{"formula": "monoclinic Ca-La-Au compound Ca3LaAu2", "sg": "P21/m, monoclinic", "xc": "r²SCAN", "shear modulus [GPa]": 13, "Young's modulus [GPa]": 36}
{"formula": "monoclinic platinum iridium telluride (PtIr2Te6)", "sg": "C2/m, monoclinic", "xc": "r²SCAN+rVV10", "states at the Fermi level per eV per atom of its element (Pt 5d)": 0.37, "states at the Fermi level per eV per atom of its element (Ir 5d)": 0.29, "states at the Fermi level per eV per atom of its element (Te 5s)": 0.037, "states at the Fermi level per eV per atom of its element (Te 5p)": 0.27}
{"formula": "orthorhombic calcium metagermanate perovskite", "case": "antisite Ca on the Ge sublattice", "xc": "HSE06", "remark": "further charges may be stable", "transition level above valence band (-1/-2) [eV]": 1.06, "transition level below conduction band (-1/-2) [eV]": 2.82}
{"formula": "triclinic C18H16Cl2N2O10", "sg": "P-1, triclinic", "xc": "r²SCAN+rVV10", "field gradient Vzz (N) [×10²¹ V/m²]": -2.33, "field gradient's asymmetry (N)": 0.02, "quadrupole coupling size (N) [MHz]": 1.15, "highest NQR line (N) [MHz]": 0.869, "field gradient Vzz (Cl) [×10²¹ V/m²]": 36.7, "field gradient's asymmetry (Cl)": 0.20}
{"formula": "tetragonal Mg-Cu-Au compound Mg3CuAu12", "sg": "P4/mmm, tetragonal", "xc": "r²SCAN", "computed band gap with spin-orbit coupling [eV]": 0.00}
{"formula": "rhombohedral Sb2 Se2 Te1", "sg": "R-3m, rhombohedral", "case": "conduction-band electrons", "xc": "r²SCAN with spin–orbit coupling", "remark": "The undoped crystal's own electrons and holes change the coefficient by 10 μV/K or more up to 10¹⁸ per cm³ at 600 K and up to 10¹⁹ at 900 K, and the second set's often at heavier doping and lower temperature too. Those values hang on the gap, and on giving electrons and holes the same relaxation time. r2SCAN usually makes a gap too narrow. HSE06 gives these bands a gap of 0.50 eV", "Seebeck coefficient at 900 K (doping 1e+19 per cm³) [μV/K]": -187, "Seebeck coefficient at 900 K (doping 1e+20 per cm³) [μV/K]": -234, "Seebeck coefficient at 900 K (doping 1e+21 per cm³) [μV/K]": -119}
{"formula": "orthorhombic H1 S1 Sc1 Se1", "sg": "Cmc21, orthorhombic", "case": "+3% equibiaxial strain in (010)", "xc": "HSEsol", "onset of strong absorption (10 per μm) [eV]": 3.065, "reflectance at 589 nm [%]": 18.43, "refractive index at 589 nm": 2.504, "extinction coefficient at 589 nm": 0.000, "refractive index at 193 nm": 1.661, "extinction coefficient at 193 nm": 1.365}
{"formula": "cubic V-In-Ga compound V6InGa", "sg": "Pm-3, cubic", "xc": "r²SCAN", "remark": "metallic, and in good metals electrons carry most of the heat", "bulk over shear modulus": 1.99, "longitudinal sound speed [km/s]": 5.47, "transverse sound speed [km/s]": 3.00, "mean sound speed [km/s]": 3.34, "Debye temperature [K]": 404, "minimum lattice thermal conductivity [W/(m K)]": 1.0}
{"formula": "cubic Sr-Ca-Zn compound SrCaZn2", "sg": "Fm-3m, cubic", "xc": "r²SCAN", "wavelength (dip in reflectance) [nm]": 700, "reflectance (dip in reflectance) [%]": 52}
{"formula": "BaCuSn4", "sg": "Cmcm", "xc": "r²SCAN", "nearest neighbours (Cu–Sn) [Å]": 2.68, "nearest neighbours (Sn–Sn) [Å]": 2.98, "nearest neighbours (Ba–Sn) [Å]": 3.49}
{"formula": "cubic barium zinc hydride (Ba2ZnH6)", "sg": "Fm-3m, cubic", "xc": "r²SCAN with spin–orbit coupling", "valence spin splitting [meV]": 0.00, "valence spin splitting coefficient α [eV Å]": 0.00, "conduction spin splitting [meV]": 0.00, "conduction spin splitting coefficient α [eV Å]": 0.00}
{"formula": "trigonal Ba4 Cr1 Mn4 O32 S7", "sg": "P3, trigonal", "xc": "r²SCAN+U", "remark": "the magnetic order is undecided", "magnetic moment [μB per atom]": 0.00}
{"formula": "monoclinic strontium calcium sulfide (SrCa4S5)", "sg": "C2/m, monoclinic", "xc": "PBEsol", "formation energy [eV per atom]": -2.21}
{"formula": "Cs3Mn2InBr9", "sg": "P-3m1", "xc": "r²SCAN+U+rVV10", "magnetic moment [μB per atom]": 0.00}
{"formula": "monoclinic calcium gallogermanate", "sg": "C2, monoclinic", "xc": "HSE06", "computed least direct gap [eV]": 5.08, "computed band gap with spin-orbit coupling [eV]": 5.08}
{"formula": "cubic Mo-Os-Zn compound MoOsZn4", "sg": "F-43m, cubic", "xc": "r²SCAN", "bulk modulus [GPa]": 184}